Simulation summary

| Compound | Symmetry | Theory | Result |
|---|---|---|---|
| Mo4AlCrN6 | R3 | PET-OMat-S (machine-learned potential) | cell volume V (hexagonal axes, Z = 3) 345.4 Å³ |
| BaCa3CdTe5 | Cm | BEEF-vdW | cell volume V (Z = 2) 707.5 Å³ |
| CoB | Pnma | r2SCAN | unit cell volume 60.52 Å³; number of atoms in the cell 8 |
| LaNiC2 | Amm2 | PET-OMat-S (machine-learned potential) | conventional cell volume 111.6 Å³; number of formula units Z 2 |
| CI4 | I-42m | r2SCAN+D3(BJ) | cell volume (10 atoms) 373.7 Å³ |
| InS | P-6m2 | r2SCAN+rVV10 | cell volume V (Z = 4) 210.6 Å³; volume per atom 26.32 Å³ |
| LuTi6C3O6 | P-31m | r2SCAN | unit cell volume (16 atoms) 180.8 Å³; volume per atom 11.30 Å³ |
| BaMgInSn2 | I-4m2 | r2SCAN | cell volume 303.7 Å³; number of formula units Z 2 |
| Zr2Ti3Sn4 | P21/c | r2SCAN | cell volume V 371.3 Å³; number of atoms in the cell 18 |
| MgZrTe2 | P6_3/mmc | r2SCAN+rVV10 | unit cell volume 198.7 Å³; number of formula units Z 2; volume per atom 24.84 Å³ |
| SnGeSi6 | Pmm2 | LDA | unit cell volume (8 atoms) 170.1 Å³ |
| Mg3As2 | I41/acd | r2SCAN+rVV10 | unit cell volume (160 atoms) 3762 Å³; volume per atom 23.51 Å³ |
| Al2SbP | I-42d | r2SCAN | unit cell volume (16 atoms) 392.0 Å³ |
| ThPa3Hf2Si2N4 | I-4m2 | r2SCAN | volume of the unit cell 769.9 Å³; number of atoms in the cell 48 |
| MgZn2SeTeS | Cm | PBEsol | volume of the conventional unit cell 582.0 Å³; number of atoms in the cell 24 |
| Zn4InP5 | P-1 | r2SCAN+rVV10 | volume of the unit cell 786.4 Å³; number of atoms in the cell 40; volume per atom 19.66 Å³ |